Calculated properties

Nb3VC2As2 (P3m1)
functional: r2SCAN
volume-normalized absorption cross section of a small nanosphere in water (400–700 nm): 13 μm²/μm³
volume-normalized absorption cross section of a small nanosphere in water (700–1350 nm): 4.7 μm²/μm³

K2YO6I (Fm-3m), (110) surface, 8.7 Å film
functional: r2SCAN
γ_surf: 1.33 J/m2

Bi3HfNbO9 (P2_1)
functional: r²SCAN shifted to the HSE06 gap
refractive index at 589 nm normal to the ab plane: 2.34
refractive index along the b axis at 589 nm: 2.36
refractive index along the a axis at 589 nm: 2.38

Rb3TeO3F3 (R3)
functional: PBEsol
elastic stiffness coefficient c33: 35.33 GPa
elastic stiffness coefficient c44: 17.81 GPa
Poisson's ratio from the Hill-averaged bulk and shear moduli: 0.315
longitudinal sound speed in the polycrystalline material: 3.424 km/s
isotropic aggregate VS: 1.778 km/s
Debye temperature from elastic constants: 222.0 K

C7H8N2O2 (P-1)
functional: r²SCAN+rVV10
n(C 2p) per atom summed over filled states: 2.7
centroid of the occupied C 2p PDOS (E_VBM = 0): -5.58 eV
n(H 1s) per atom summed over filled states: 0.7
centroid of the occupied H 1s PDOS (E_VBM = 0): -6.66 eV
n(O 2p) per atom summed over filled states: 4.4
centroid of the occupied O 2p PDOS (E_VBM = 0): -4.75 eV

Sc6CoCu (I4/mmm)
functional: r2SCAN
log-log slope of magnetic moment versus volume: 0.58
bulk modulus B: 67.6 GPa

YCuO3 (Pbcm), neutral vacancy on the Cu sublattice, Cu-rich regime
functional: r2SCAN
formation energy before geometry optimization: 5.55 eV
change in net magnetic moment: 1 μ_B

Ru2PtAl3 (Cmmm), Zn substituting for Al (14-fold site), 1 in 12
functional: r2SCAN
ΔE_sub: 1.72 eV